{"compound": "orthorhombic SnHfS3", "space_group": "Pnma, orthorhombic", "method": "r2SCAN", "conventional cell volume (20 atoms) [Å³]": 494.2}